{"formula": "La2PSr", "sg": "R-3m", "xc": "r2SCAN+rVV10", "hull distance [meV per atom]": 70, "atomization energy per atom [eV atom⁻¹]": 4.33, "Fermi-level density of states [per eV per atom]": 1.18, "Sommerfeld parameter γ from the bare DOS at EF [mJ/(mol K²)]": 11.12, "mass density [g/cm^3]": 4.16}